We ran r2SCAN meta-GGA on SrRu₂As₂ in I4/mmm and found that its cell volume is 198.9 Å³ and its number of formula units Z is 2. When La₂YAlO₆ in P4/mmm is calculated with DFT (PBE), the unit cell volume (Z = 1) is 136.5 Å³ and the volume per atom is 13.65 Å³. When Cd₅Al₆O₁₄ in Cmc2₁ is calculated with r2SCAN meta-GGA, the volume of the conventional unit cell is 1242 Å³ and the number of atoms in the cell is 100. We ran MACE-MPA-0 (machine-learned potential) on Zr₄ZnCdO in P-1 and found that its conventional cell volume is 261.8 Å³, its number of atoms in the cell is 14 and its volume per atom is 18.70 Å³. We ran DFT (PBE) on CdHgTe₂ in P3m1 and found that its conventional cell volume is 146.3 Å³ and its number of formula units Z is 1. When beta-brass (CuZn) in Pm-3m is calculated with r2SCAN meta-GGA, the volume of the conventional unit cell is 24.87 Å³, the number of formula units Z is 1 and the volume per atom is 12.44 Å³. We ran HSE06 hybrid DFT on ordered Si₀.₂₅Ge₀.₇₅ in R3m and found that its unit cell volume (hexagonal axes, 24 atoms) is 531.8 Å³. We ran DFT (PBE) on Ba₄Bi₃ in I-43d and found that its cell volume (28 atoms) is 1227 Å³. We ran PET-MAD-S 1.6 (machine-learned potential) on Nb₄Pt in R-3m and found that its unit-cell volume (hexagonal axes, 15 atoms) is 262.6 Å³. We ran DFT (PBEsol) on CeYIr₆B₄ in P6/mmm and found that its cell volume V (Z = 1) is 159.6 Å³. When Hg₈SeSTe₆ in Amm2 is calculated with DFT (PBEsol), the unit-cell volume is 1044 Å³ and the number of formula units Z is 2. We ran r2SCAN meta-GGA on Co₃OsO₈ in Immm and found that its conventional cell volume is 218.2 Å³ and its number of atoms in the cell is 24.